DFT results

tetragonal SrCaF4 (P4/mmm) by PBE+D3(BJ) → volume of the unit cell 91.54 Å³, number of formula units Z 1
trigonal Nb4V3Mo2 (P-3m1) by r²SCAN → unit cell volume (Z = 1) 143.2 Å³
tetragonal Ti2MoB2 (P4/mbm) by r²SCAN → conventional cell volume (10 atoms) 114.5 Å³, volume per atom 11.45 Å³
tetragonal ScAsS (P4/nmm) by vdW-DF3-opt2 → unit cell volume 107.6 Å³, number of atoms in the cell 6, volume per atom 17.93 Å³
AuSCl (P-1) by HSE06+D3 → unit cell volume 138.8 Å³, number of atoms in the cell 6
monoclinic Pt4AlGe3 (Pm) by PET-OMAD-S (machine-learned potential) → unit cell volume 127.5 Å³, number of atoms in the cell 8
monoclinic ordered RuGe0.5Si0.5 (P21) by GGA-PBEsol → volume of the unit cell 107.8 Å³, number of atoms in the cell 8
Ba2TiSe5 (P21/c) by r²SCAN+rVV10 → unit-cell volume 918.4 Å³, number of formula units Z 4